Simulation summary

formula; space group; functional; result
TlSe-type InKS2; -; DFT (r2SCAN); "cell volume V 410.1 Å³; number of formula units Z 4"
ordered CdSe0.2Te0.8; I-4m2; DFT (r2SCAN); "volume of the unit cell 677.8 Å³; number of atoms in the cell 20"
sodium oxide Na2O; P63mc; DFT (r2SCAN); conventional cell volume (Z = 2) 84.05 Å³
ilmenite-type NbNaO3; -; DFT (PBEsol); "volume of the unit cell (hexagonal axes) 384.2 Å³; number of atoms in the cell 30"
NaTmF4; I41/amd; DFT (r2SCAN); "unit-cell volume 299.0 Å³; number of formula units Z 4"
Zn2PAs3; Cmc21; PET-OMAD-S (machine-learned potential); "volume of the unit cell 513.3 Å³; number of formula units Z 4; volume per atom 21.39 Å³"
intermetallic TaGa3; I4/mmm; SevenNet-l3i5 (machine-learned potential); "unit cell volume 128.8 Å³; number of atoms in the cell 8"
L12 Ir3Nb; -; hybrid DFT (HSE06); "volume of the unit cell 58.42 Å³; number of formula units Z 1; volume per atom 14.60 Å³"
CsRb3N6I2; P4; hybrid DFT (HSE06); "cell volume V (12 atoms) 341.0 Å³; volume per atom 28.42 Å³"
C24H32Cl4N8O2Pt; P-1; r2SCAN+rVV10; "unit cell volume (71 atoms) 747.6 Å³; volume per atom 10.53 Å³"
intermetallic NbCo2Rh; P4/mmm; DFT (r2SCAN); volume of the unit cell (4 atoms) 52.00 Å³
Ti3GeTe8; P2; MACE-MPA-0 (machine-learned potential); "conventional cell volume (Z = 1) 334.7 Å³; volume per atom 27.90 Å³"